Computed values

Compound & Symmetry & System & Functional & Mean relative phonon linewidth at 300 K (BTE, r2SCAN) [%] & Coherence fraction κ_C/(κ_P + κ_C) at 300 K from r2SCAN BTE calculations [%] \\
\hline
GaY3Te2 & C2/m & temperature: 300, grain: 20 & Boltzmann equation in r2SCAN & 0.61 & 3.93 \\
VCr2MnAl & R3m & temperature: 300 & Boltzmann equation in r2SCAN & 0.17 & 0.17 \\